## MgCd3S2TeSe (Pm)
r2SCAN meta-GGA results
average Cd-site bond length (4 nearest neighbors): 2.642 angstrom

## Ba2CdO3 (C2/c)
r2SCAN meta-GGA results
average Cd-site bond length (4 nearest neighbors): 2.183 angstrom